crystal, symmetry, method, result
C₁₀H₁₀F₆ClN₂P, C2/m, r2SCAN+D3(BJ), unit-cell volume (60 atoms) 678.8 Å³
Hf₂N₂Te, Immm, PET-MAD-S 1.6 (machine-learned potential), cell volume V 192.3 Å³; number of formula units Z 2; volume per atom 19.23 Å³
Au4Al5, P-1, HSE06, unit cell volume 148.2 Å³; number of formula units Z 1
Ba₃HfZrSnO₉, Amm2, GGA-PBE, cell volume V 446.8 Å³; number of formula units Z 2; volume per atom 14.89 Å³
Sm₂Ti₂O₅S₂, I4/mmm, RPBE, unit cell volume 350.7 Å³; number of formula units Z 2
Ru, Fm-3m, EAM (force field), unit cell volume 57.25 Å³; number of atoms in the cell 4
trippkeite CuAs₂O₄, -, r²SCAN, unit-cell volume 418.0 Å³; number of formula units Z 4
BaSr2As, R3m, r2SCAN+rVV10, conventional cell volume (hexagonal axes) 584.2 Å³; number of formula units Z 3
Sc₃AsO₆, P1̄, r2SCAN+rVV10, cell volume 1072 Å³; number of formula units Z 8
RhPd, I41/amd, r²SCAN, volume of the conventional unit cell 114.7 Å³; number of atoms in the cell 8
Sr₂ScAlO₅, Ima2, r2SCAN+rVV10, unit cell volume (Z = 4) 490.0 Å³; volume per atom 13.61 Å³
CsCl-type BaS, -, r2SCAN+rVV10, conventional cell volume (2 atoms) 55.36 Å³